Simulation summary

According to HSE06, double perovskite Ba2InTaO6 has a computed Eg (direct) of 5.93 eV and a computed fundamental gap including spin–orbit effects of 5.84 eV. At the r2SCAN level, Ti3Ni3Rh (P63/m) shows a Ti 3d PDOS at EF (states/eV/Ti atom) of 0.97, a Ni 3d PDOS at EF (states/eV/Ni atom) of 0.42 and a Rh 4d PDOS at EF (states/eV/Rh atom) of 0.33. At the r2SCAN+SOC level, holes in AlTa3(PO4)6 (R3) (remark: The holes are so heavy that they may hop rather than move in bands, which the calculation assumes) shows a Seebeck coefficient (1e+18 cm⁻³ doping, 300 K) of 712 μV K⁻¹, a Seebeck coefficient (1e+19 cm⁻³ doping, 300 K) of 514 μV K⁻¹, a Seebeck coefficient (1e+20 cm⁻³ doping, 300 K) of 320 μV K⁻¹ and a Seebeck coefficient (1e+21 cm⁻³ doping, 300 K) of 147 μV K⁻¹. According to r2SCAN+rVV10 and r2SCAN, Sn3WO6 (C2/c) has a frequency ω of the strongest infrared-active mode of 454 1/cm, an infrared intensity IIR of the strongest IR-active phonon of 1096 km/mol, a total IR intensity of 11988 km/mol and a highest infrared-active longitudinal optical mode frequency of 905 1/cm. At the rev-vdW-DF2 level, ZrVS2Se2 (P-3m1) (biaxial ε∥ = +1%, (0001) plane) shows a V/N of 21.5 Å^3/atom. At the HSE06 level, the O self-interstitial (O_i) in amorphous Al2O3 (remark: this method failed its lab check; a learned potential made the glass) shows a σ[ε(+1/0)] over sites, level referenced to the VBM of 0.50 eV, a σ[ε(0/-1)] over sites, level referenced to the VBM of 0.31 eV, a σ[ε(-1/-2)] over sites, level referenced to the VBM of 0.26 eV and a σ[ε(0/-2)] over sites, level referenced to the VBM of 0.13 eV. According to TM, FeNiAs (P-62m) has a total magnetic moment per atom of 0.63 Bohr magnetons per atom. According to HSE06+SOC, holes in orthorhombic ZnSb has a Seebeck coefficient (1e+18 cm⁻³ doping, 300 K) of 368 μV K⁻¹, a Seebeck coefficient (1e+19 cm⁻³ doping, 300 K) of 179 μV K⁻¹ and a Seebeck coefficient (1e+20 cm⁻³ doping, 300 K) of 54 μV K⁻¹. At the r2SCAN+U level, LiTlPuCl5 (C2/c) shows a principal component of the electric field gradient at the lithium site of 0.031 ×10²¹ V/m², a lithium electric field gradient (EFG) asymmetry parameter of 0.46, a magnitude of CQ(Li) of 0.030 MHz, a highest Li NQR frequency of 0.016 MHz, a principal component of the electric field gradient at the thallium site of 13.6 ×10²¹ V/m² and a thallium electric field gradient (EFG) asymmetry parameter of 0.17. According to r2SCAN+U+rVV10, WMo2Br12 (P-31m) has a formation energy from the elements of -0.67 eV atom⁻¹. At the HSE06 level, interstitial Sb in Ga2SbP (I-42d) shows a (+1/0) defect level above the top of the valence band of 0.64 eV and a (+1/0) defect level below the bottom of the conduction band of 0.96 eV. At the HSE06 level, Ba3Fe2TiO9 (P-3m1) shows a computed band gap in one spin channel of 2.25 eV. According to MACE-MPA-0+D3(BJ) (machine-learned potential), InO (I4/mmm) has a V/N of 18.6 Å^3/atom. At the HSE06+SOC level, conduction-band electrons in LaAl(BO3)2 (R-3) shows a Seebeck coefficient (1e+18 cm⁻³ doping, 600 K) of -798 μV K⁻¹, a Seebeck coefficient (1e+19 cm⁻³ doping, 600 K) of -599 μV K⁻¹, a Seebeck coefficient (1e+20 cm⁻³ doping, 600 K) of -401 μV K⁻¹ and a Seebeck coefficient (1e+21 cm⁻³ doping, 600 K) of -206 μV K⁻¹. According to BLYP, beta-tridymite SiO2 (P6_3/mmc) (remark: doubtful) has a directionally averaged hole effective mass (harmonic mean) of 1.501 m0. At the r2SCAN level, Y3IrGa3Sn2 (P-62m) shows a perceptual lightness L* of 78, a CIE a* of -2, a CIELAB b* (+ yellow, − blue) of 1 and a C* of 2.